r²SCAN with spin–orbit coupling gives MgV2Ir3 (P4/mmm, tetragonal) an orbital moment μL of V for spins parallel to the c axis of 0.057 μB and a μ_orb of V (spins ∥ a) of 0.018 μB.
DFT-HSE06 predicts that a (10-11)-oriented Cu3VTe3Se surface (R3m, rhombohedral) (outermost layer half a plane of Cu, subsurface 2 Te, from the bulk band edges) has a CBM depth below vacuum of 3.35 eV.
r²SCAN+rVV10 predicts that MnB12H12 (C2/m, monoclinic) has a ΔE_hull of 0.0 meV/atom, an E_coh of 4.48 eV per atom and a density of 1.53 g/cm³.
DFT-r2SCAN predicts that BaAuIn2Ga (I4mm, tetragonal) has a D(EF) with spin-orbit interaction of 0.37 per eV per atom.